Calculated properties

When lanthanum cobalt boride (LaCo12B6) (R-3m) is calculated with r2SCAN, the La 5d projected DOS at the Fermi level (states/eV per La atom) is 0.29, the La 4f projected DOS at the Fermi level (states/eV per La atom) is 0.076, the Co 3d projected DOS at the Fermi level (states/eV per Co atom) is 0.66 and the B 2p projected DOS at the Fermi level (states/eV per B atom) is 0.17.
We ran r2SCAN on Pr9Ga4 (I4/m) and found that its Pr 5d projected DOS at the Fermi level (states/eV per Pr atom) is 0.92, its Ga 4s projected DOS at the Fermi level (states/eV per Ga atom) is 0.022 and its Ga 4p projected DOS at the Fermi level (states/eV per Ga atom) is 0.30.
We ran r2SCAN on La2Pd5Ag (I4/mmm) and found that its La 5d projected DOS at the Fermi level (states/eV per La atom) is 0.20, its La 4f projected DOS at the Fermi level (states/eV per La atom) is 0.026, its Pd 4d projected DOS at the Fermi level (states/eV per Pd atom) is 0.026 and its Ag 4d projected DOS at the Fermi level (states/eV per Ag atom) is 0.006.
We ran r2SCAN on intermetallic Fe4Pt5 (I4/mmm) and found that its Fe 3d projected DOS at the Fermi level (states/eV per Fe atom) is 1.07 and its Pt 5d projected DOS at the Fermi level (states/eV per Pt atom) is 0.35.
We ran r2SCAN on ordered TiIn0.5Ga0.5 (P4/mmm) and found that its Ti 3d projected DOS at the Fermi level (states/eV per Ti atom) is 1.07, its In 5s projected DOS at the Fermi level (states/eV per In atom) is 0.007, its In 5p projected DOS at the Fermi level (states/eV per In atom) is 0.13, its Ga 4s projected DOS at the Fermi level (states/eV per Ga atom) is 0.009 and its Ga 4p projected DOS at the Fermi level (states/eV per Ga atom) is 0.14.
When intermetallic MnPd3Zn12 (P4/mmm) is calculated with r2SCAN, the Mn 3d projected DOS at the Fermi level (states/eV per Mn atom) is 0.85, the Pd 4d projected DOS at the Fermi level (states/eV per Pd atom) is 0.15 and the Zn 3d projected DOS at the Fermi level (states/eV per Zn atom) is 0.007.
When In3Te (Pmmn) is calculated with r²SCAN+rVV10, the In 5s projected DOS at the Fermi level (states/eV per In atom) is 0.088, the In 5p projected DOS at the Fermi level (states/eV per In atom) is 0.27, the Te 5s projected DOS at the Fermi level (states/eV per Te atom) is 0.041 and the Te 5p projected DOS at the Fermi level (states/eV per Te atom) is 0.27.
We ran r2SCAN on La2C2Se (C2/c) and found that its La 5d projected DOS at the Fermi level (states/eV per La atom) is 0.36, its La 4f projected DOS at the Fermi level (states/eV per La atom) is 0.081, its C 2p projected DOS at the Fermi level (states/eV per C atom) is 0.20 and its Se 4p projected DOS at the Fermi level (states/eV per Se atom) is 0.050.
When lanthanum iridium indium silicide (La2Ir4InSi3) (P-4m2) is calculated with r2SCAN, the La 5d projected DOS at the Fermi level (states/eV per La atom) is 0.67, the La 4f projected DOS at the Fermi level (states/eV per La atom) is 0.093, the Ir 5d projected DOS at the Fermi level (states/eV per Ir atom) is 0.43, the In 5s projected DOS at the Fermi level (states/eV per In atom) is 0.048, the In 5p projected DOS at the Fermi level (states/eV per In atom) is 0.49 and the Si 3p projected DOS at the Fermi level (states/eV per Si atom) is 0.39.
When intermetallic Ta2VPt (P4_2/mmc) is calculated with r2SCAN, the Ta 5d projected DOS at the Fermi level (states/eV per Ta atom) is 0.61, the V 3d projected DOS at the Fermi level (states/eV per V atom) is 1.02 and the Pt 5d projected DOS at the Fermi level (states/eV per Pt atom) is 0.28.
We ran r2SCAN on intermetallic Fe2Zn (Cmcm) and found that its Fe 3d projected DOS at the Fermi level (states/eV per Fe atom) is 0.44 and its Zn 3d projected DOS at the Fermi level (states/eV per Zn atom) is 0.012.
When intermetallic PdCu2Au (I4/mmm) is calculated with r2SCAN, the Pd 4d projected DOS at the Fermi level (states/eV per Pd atom) is 0.19, the Cu 3d projected DOS at the Fermi level (states/eV per Cu atom) is 0.12 and the Au 5d projected DOS at the Fermi level (states/eV per Au atom) is 0.052.
We ran r2SCAN on AlTa3S6 (P63/mcm) and found that its Al 3p projected DOS at the Fermi level (states/eV per Al atom) is 0.001, its Ta 5d projected DOS at the Fermi level (states/eV per Ta atom) is 0.057 and its S 3p projected DOS at the Fermi level (states/eV per S atom) is 0.006.
We ran r2SCAN on intermetallic Pd4Au3Sn2 (C2/m) and found that its Pd 4d projected DOS at the Fermi level (states/eV per Pd atom) is 0.22, its Au 5d projected DOS at the Fermi level (states/eV per Au atom) is 0.092, its Sn 5s projected DOS at the Fermi level (states/eV per Sn atom) is 0.099 and its Sn 5p projected DOS at the Fermi level (states/eV per Sn atom) is 0.37.
We ran r2SCAN on europium palladium phosphide (Eu3Pd2P4) (C2/m) and found that its Eu 5d projected DOS at the Fermi level (states/eV per Eu atom) is 0.18, its Eu 4f projected DOS at the Fermi level (states/eV per Eu atom) is 1.55, its Pd 4d projected DOS at the Fermi level (states/eV per Pd atom) is 0.17 and its P 3p projected DOS at the Fermi level (states/eV per P atom) is 0.20.
When hafnium zirconium nickel phosphide (Hf2ZrNi4P4) (Pm) is calculated with r2SCAN, the Hf 5d projected DOS at the Fermi level (states/eV per Hf atom) is 0.27, the Zr 4d projected DOS at the Fermi level (states/eV per Zr atom) is 0.29, the Ni 3d projected DOS at the Fermi level (states/eV per Ni atom) is 0.19 and the P 3p projected DOS at the Fermi level (states/eV per P atom) is 0.068.
When intermetallic Y5ScZn4 (Pmmm) is calculated with r2SCAN, the Y 4d projected DOS at the Fermi level (states/eV per Y atom) is 1.16, the Sc 3d projected DOS at the Fermi level (states/eV per Sc atom) is 0.80 and the Zn 3d projected DOS at the Fermi level (states/eV per Zn atom) is 0.020.
We ran r2SCAN on intermetallic ZrAuGa (P-6m2) and found that its Zr 4d projected DOS at the Fermi level (states/eV per Zr atom) is 0.70, its Au 5d projected DOS at the Fermi level (states/eV per Au atom) is 0.081, its Ga 4s projected DOS at the Fermi level (states/eV per Ga atom) is 0.006 and its Ga 4p projected DOS at the Fermi level (states/eV per Ga atom) is 0.094.
We ran r2SCAN on Zr4Co4Si7 (I4/mmm) and found that its Zr 4d projected DOS at the Fermi level (states/eV per Zr atom) is 0.52, its Co 3d projected DOS at the Fermi level (states/eV per Co atom) is 0.55 and its Si 3p projected DOS at the Fermi level (states/eV per Si atom) is 0.12.
When CrPdPt3 (C2/m) is calculated with r2SCAN, the Cr 3d projected DOS at the Fermi level (states/eV per Cr atom) is 0.90, the Pd 4d projected DOS at the Fermi level (states/eV per Pd atom) is 0.77 and the Pt 5d projected DOS at the Fermi level (states/eV per Pt atom) is 0.81.
We ran r2SCAN on Mg2RuZn3 (R-3m) and found that its Ru 4d projected DOS at the Fermi level (states/eV per Ru atom) is 0.50 and its Zn 3d projected DOS at the Fermi level (states/eV per Zn atom) is 0.008.
We ran r2SCAN on strontium rhodium phosphide (Sr3Rh7P2) (R-3m) and found that its Sr 4d projected DOS at the Fermi level (states/eV per Sr atom) is 0.32, its Rh 4d projected DOS at the Fermi level (states/eV per Rh atom) is 0.72 and its P 3p projected DOS at the Fermi level (states/eV per P atom) is 0.36.
When barium platinum oxide (Ba3PtO5) (P4/mbm) is calculated with r2SCAN, the Ba 5d projected DOS at the Fermi level (states/eV per Ba atom) is 0.074, the Pt 5d projected DOS at the Fermi level (states/eV per Pt atom) is 2.04 and the O 2p projected DOS at the Fermi level (states/eV per O atom) is 0.85.
We ran r2SCAN on intermetallic Y2RhGa8 (P4/mmm) and found that its Y 4d projected DOS at the Fermi level (states/eV per Y atom) is 0.39, its Rh 4d projected DOS at the Fermi level (states/eV per Rh atom) is 0.33, its Ga 4s projected DOS at the Fermi level (states/eV per Ga atom) is 0.080 and its Ga 4p projected DOS at the Fermi level (states/eV per Ga atom) is 0.23.
When Y2WCoSi2C (Cm) is calculated with r2SCAN, the Y 4d projected DOS at the Fermi level (states/eV per Y atom) is 0.67, the W 5d projected DOS at the Fermi level (states/eV per W atom) is 0.95, the Co 3d projected DOS at the Fermi level (states/eV per Co atom) is 0.92, the Si 3p projected DOS at the Fermi level (states/eV per Si atom) is 0.19 and the C 2p projected DOS at the Fermi level (states/eV per C atom) is 0.17.
When NbPd6Au5 (Cmmm) is calculated with r2SCAN, the Nb 4d projected DOS at the Fermi level (states/eV per Nb atom) is 0.76, the Pd 4d projected DOS at the Fermi level (states/eV per Pd atom) is 0.21 and the Au 5d projected DOS at the Fermi level (states/eV per Au atom) is 0.10.
When intermetallic Ca5Ag2Cd (I4/mcm) is calculated with r2SCAN, the Ca 3d projected DOS at the Fermi level (states/eV per Ca atom) is 0.59, the Ag 4d projected DOS at the Fermi level (states/eV per Ag atom) is 0.025 and the Cd 4d projected DOS at the Fermi level (states/eV per Cd atom) is 0.006.
We ran r2SCAN on CaIn(BO3)2 (R-3) and found that its Ca 3d projected DOS at the Fermi level (states/eV per Ca atom) is 0.040, its In 5s projected DOS at the Fermi level (states/eV per In atom) is 0.006, its In 5p projected DOS at the Fermi level (states/eV per In atom) is 0.019, its B 2p projected DOS at the Fermi level (states/eV per B atom) is 0.011 and its O 2p projected DOS at the Fermi level (states/eV per O atom) is 0.42.
We ran r2SCAN on barium ruthenium rhodium germanide (BaRuRhGe2) (I-4m2) and found that its Ba 5d projected DOS at the Fermi level (states/eV per Ba atom) is 0.29, its Ru 4d projected DOS at the Fermi level (states/eV per Ru atom) is 0.64, its Rh 4d projected DOS at the Fermi level (states/eV per Rh atom) is 0.27, its Ge 4s projected DOS at the Fermi level (states/eV per Ge atom) is 0.042 and its Ge 4p projected DOS at the Fermi level (states/eV per Ge atom) is 0.23.
When intermetallic DyNiAl (P-62m) is calculated with r2SCAN, the Dy 5d projected DOS at the Fermi level (states/eV per Dy atom) is 0.85, the Ni 3d projected DOS at the Fermi level (states/eV per Ni atom) is 0.50 and the Al 3p projected DOS at the Fermi level (states/eV per Al atom) is 0.70.
When intermetallic BaLaAu10 (Pmmm) is calculated with r2SCAN, the Ba 5d projected DOS at the Fermi level (states/eV per Ba atom) is 0.57, the La 5d projected DOS at the Fermi level (states/eV per La atom) is 1.03, the La 4f projected DOS at the Fermi level (states/eV per La atom) is 0.11 and the Au 5d projected DOS at the Fermi level (states/eV per Au atom) is 0.13.
We ran r2SCAN on Sr2InGa2 (P4/mbm) and found that its Sr 4d projected DOS at the Fermi level (states/eV per Sr atom) is 0.72, its In 5s projected DOS at the Fermi level (states/eV per In atom) is 0.034, its In 5p projected DOS at the Fermi level (states/eV per In atom) is 0.54, its Ga 4s projected DOS at the Fermi level (states/eV per Ga atom) is 0.051 and its Ga 4p projected DOS at the Fermi level (states/eV per Ga atom) is 0.75.